Simulation summary

Ba₇Fe₆S₁₄ (barium iron sulfide) (C2/c, monoclinic) | r²SCAN+rVV10 | elastic constant C44: 20.5 GPa | elastic constant C55: 14.3 GPa | elastic constant C66: 16.7 GPa | elastic constant C15: 2.0 GPa | elastic constant C25: -0.5 GPa | elastic constant C35: -0.6 GPa
ordered In₀.₂Al₀.₈Sb₀.₂As₀.₈ (Imm2, orthorhombic) | PET-OMat-S (machine-learned potential) | V/N: 26 Å³/atom
In6GaAs6Sb (R3m) | r²SCAN | density ρ: 5.510 g/cm^3 | average nearest-neighbor distance ⟨dNN⟩: 2.635 Å | length of lattice vector a: 4.322 Å | unit cell dimension c: 74.32 Å | As-site bond length averaged over the 4 nearest neighbours: 2.639 Å
Ta₃SbP₆O₂₄ (R3, rhombohedral) | r²SCAN | maximum e33 over all directions: 0.49 C/m2 | max. longitudinal piezo coefficient d: 8.3 pC/N | highest piezoelectric d constant for shear deformation: 16.9 pC/N | magnitude of dh: 0.9 pC/N | maximum longitudinal piezoelectric voltage coefficient g33*: 70.9 mV m/N | (k_t²)_max: 1.8 %